Simulation summary

YInO3 [P63/mmc, hexagonal]
functional: DFT-r2SCAN
remark: has imaginary modes
phonon ω_min (imaginary modes negative): -122 1/cm
phonon cutoff frequency: 633 1/cm

ZnMn3O4 [I-42m, tetragonal]
functional: DFT-r2SCAN
maximum magnetic moment on an individual atom: 3.87 Bohr magnetons
μ_0M_s: 0.00 T
ferromagnetic stabilization energy relative to the lowest competing magnetic order: -200 meV per magnetic atom

huntite-type TmAl3(BO3)4, at 300 K
functional: DFT-r2SCAN
median mean free path of heat carriers: 18 nm
median phonon group velocity (heat-carrying modes): 3.2 km/s
median lifetime of heat-carrying phonons: 5.5 ps

WSe2/BiI3 van der Waals heterostructure
functional: r2SCAN+rVV10 with HSE06 band edges
barrier height for electrons going from BiI3 to WSe2: 1.12 eV

BaNiPdAs2 [I-4m2]
functional: DFT-r2SCAN
reflectance at a wavelength of 450 nm: 33 %
reflectance at a wavelength of 550 nm: 27 %
reflectance at a wavelength of 633 nm: 37 %
reflectance at a wavelength of 650 nm: 41 %

Cu3CdTi4O12 [Im-3, cubic]
functional: PBE+D3
site-resolved spin magnetic moment of Cu: 0.55 Bohr magnetons

Ta3Ir4Ga [C2/m, monoclinic]
functional: DFT (LDA)
volume: 15.0 Å3/atom

CsGeB3O7 [Pna21]
functional: DFT-r2SCAN
spontaneous polarization: 1.2 μC/cm²
switching energy barrier ΔE (upper limit): 30.0 meV atom⁻¹
polar well depth ΔE per atom (upper bound): 30.0 meV atom⁻¹
energy of the nonpolar reference structure relative to the polar phase: 30.0 meV atom⁻¹

Ag3Bi3SnS8 [R-3m, rhombohedral]
functional: DFT-r2SCAN
average ħω_LO: 26 meV

Ni2CuSn2 [P3m1]
functional: OFR2
D(E) averaged from about 0.2 eV below to about 0.2 eV above EF: 0.353 states/eV per atom

LaRhGe3 [I4mm, tetragonal]
functional: DFT-PBEsol
lowest optical phonon frequency at Γ (imaginary shown as negative): 103.0 1/cm

PdTeSe4 [C2/m, monoclinic]
functional: PBEsol+DMFT
largest persistent d-electron local moment in the paramagnet: 0.043 Bohr magnetons
largest instantaneous d-shell magnetic moment: 0.958 Bohr magnetons
QP mass enhancement: 1.023